[r2SCAN] tetragonal Ta₄Nb₃Sn (space group P4/mmm, tetragonal): conventional cell volume = 147.6 Å³, number of atoms in the cell = 8
[PBE+D3(BJ)] trigonal BaMg₂Bi₂ (space group P3̄m1, trigonal): unit-cell volume = 166.5 Å³, number of formula units Z = 1
[r2SCAN] orthorhombic Ce₂ZrO₆ (space group Ccce, orthorhombic): unit cell volume = 462.2 Å³, number of atoms in the cell = 36
[r2SCAN] monoclinic Hg₂Ge₂P₃As (space group C2, monoclinic): cell volume = 371.8 Å³, number of formula units Z = 2